Computed values

Compound	Space group	Method	Energy of the dominant peak in the electron energy-loss spectrum from time-dependent DFT [eV]
chromium thiophosphate	#12	time-dependent LDA	21.1